Calculated properties

Task: estimate the PBEsol result for Rb2Li2SnO4 (C2/m).
Answer: unit cell volume 242.6 Å³ and number of formula units Z 2

Task: estimate the r²SCAN result for LiIrO3 (C2/m).
Answer: unit-cell volume 223.4 Å³ and number of formula units Z 4

Q: What does HSE06 give for NiAu3 (P4/mmm)?
A: The conventional cell volume is 62.92 Å³, the number of atoms in the cell is 4 and the volume per atom is 15.73 Å³.

Q: What does PBE give for ZrTiSi4 (F222)?
A: The cell volume is 372.2 Å³, the number of formula units Z is 4 and the volume per atom is 15.51 Å³.

Q: What does PBE+D3(BJ) give for AuAg3 (P63/mmc)?
A: The unit cell volume is 135.9 Å³ and the number of formula units Z is 2.

Q: What does vdW-DF-cx give for Cu2Ga2SeTe3 (C2)?
A: The cell volume is 424.3 Å³ and the number of formula units Z is 2.

Task: estimate the SevenNet-0 (machine-learned potential) result for CuSnSb (F-43m).
Answer: cell volume V (Z = 4) 283.1 Å³

Task: estimate the PBEsol result for BaHOI (P63mc).
Answer: cell volume V (Z = 2) 202.7 Å³ and volume per atom 25.33 Å³

Task: estimate the r2SCAN+D4 result for orthorhombic barium bromide (Pnma).
Answer: cell volume 408.8 Å³ and number of atoms in the cell 12

Task: estimate the Buckingham (force field) result for titania (TiO2) (Pnma) (remark: doubtful: it relaxed to a cell whose proportions differ from the given one's by over 8%).
Answer: unit cell volume 206.4 Å³ and number of formula units Z 4

Q: What does PBEsol give for B2 VRu (Pm-3m)?
A: The conventional cell volume (2 atoms) is 26.19 Å³.

Task: estimate the PBEsol result for rock-salt TlCl (Fm-3m).
Answer: unit-cell volume (Z = 4) 253.4 Å³

Q: What does r2SCAN+D3(BJ)-ATM give for Ag2In2Se3Te (C2)?
A: The conventional cell volume is 465.6 Å³ and the number of formula units Z is 2.

Q: What does PBEsol give for Zr2CrTiMn2 (Cmcm)?
A: The unit cell volume is 359.7 Å³ and the number of formula units Z is 4.

Q: What does r²SCAN give for Na2ZnBe2O4 (Cm)?
A: The volume of the unit cell is 224.5 Å³ and the number of atoms in the cell is 18.

Task: estimate the r²SCAN result for lithium scandate (LiScO2) (I-42d).
Answer: unit-cell volume (Z = 4) 197.6 Å³ and volume per atom 12.35 Å³

Task: estimate the r²SCAN result for K2BeO2 (P21/c).
Answer: unit cell volume 316.6 Å³ and number of atoms in the cell 20

Task: estimate the r2SCAN+D3(BJ) result for ZrSe2Cl2 (C2/m).
Answer: unit-cell volume 497.6 Å³, number of formula units Z 4 and volume per atom 24.88 Å³

Q: What does r²SCAN give for magnesium indium selenide (MgIn2Se4) (Fd-3m)?
A: The cell volume V is 1457 Å³ and the number of atoms in the cell is 56.

Q: What does r²SCAN give for Ga2Sn2Bi (P4/mbm)?
A: The cell volume V is 250.6 Å³, the number of formula units Z is 2 and the volume per atom is 25.06 Å³.

Q: What does rev-vdW-DF2 give for MoSTe (P-3m1)?
A: The cell volume (6 atoms) is 131.4 Å³.

Q: What does PBEsol give for Sc2VC2 (C2/c)?
A: The volume of the unit cell (20 atoms) is 264.6 Å³ and the volume per atom is 13.23 Å³.

Task: estimate the PBEsol result for corundum-type gallium(III) oxide.
Answer: volume of the conventional unit cell (hexagonal axes) 292.1 Å³ and number of formula units Z 6

Task: estimate the LAK result for Mg12Be12Al3Si22P47 (P1).
Answer: unit cell volume 1837 Å³ and number of formula units Z 1